Computed values

K$_2$AgAs in Cmcm, #63, at T = 300 K by r2SCAN+rVV10 → frequency below which heat is carried (50%) 39 cm-1, frequency below which heat is carried (90%) 105 cm-1